Calculated properties

[r2SCAN+rVV10] tetragonal HfZn2Ga(2 2 1) surface [P4/mmm]: electron work function = 4.23 eV
[r2SCAN+U] monoclinic TlPu2F8 [C2/m]: resistivity–mean free path product along the worst axis = 249 ×10⁻¹⁶ Ω m², transport spin polarization Pt = 100 %